First-principles data

compound	symmetry	case	theory	calculated band gap [eV]
InScN₂	Pmn2₁, orthorhombic	-	HSEsol	2.46
SnGaAg₂Te₄	Fmm2, orthorhombic	-	r²SCAN+rVV10	0.00
K5(CN2)2Br	I4/mmm	-	HSE06	3.77
Au₃Ni	P4/mmm, tetragonal	(001)-plane biaxial strain: -1.5%	r2SCAN	0.00
AlRuSc	I4mm, tetragonal	-	HSE06	0.37
CeSCl	Pbca	-	HSE06+D3	3.00
CaCo2P2	P-3m1	-	HSE06	0.00
ThWO5	P-1	-	r²SCANh	4.35